First-principles data

formula	theory	remark	conduction offset (film less substrate) [eV]
F-43m BeSe(110) on I-42d CuGaS2(110)	HSE06 hybrid DFT	this method missed its lab check	0.71
Fm-3m Li<sub>2</sub>Se(111)/P4<sub>2</sub>/mbc PdSe(110) heterostructure	r²SCAN+rVV10 with HSE06 band edges	-	3.18
I-42d CuGaS<sub>2</sub>(110)/R3m GeTe(11-20) heterostructure	r²SCAN+rVV10 with HSE06 band edges	-	0.63
R-3c LaAlO<sub>3</sub>(10-14)/R3c BiAlO<sub>3</sub>(11-20) heterostructure	r²SCAN+rVV10 with HSE06 band edges	-	1.34
I-42d ZnSnP<sub>2</sub>(101)/I-42d CuInS<sub>2</sub>(101) heterostructure, lattice match 2	r²SCAN+rVV10 with HSE06 band edges	this method missed its lab check	0.95
F-43m GaN(100)/F-43m BP(100) heterostructure, lattice match 2	HSE06 hybrid DFT	this method missed its lab check	-1.04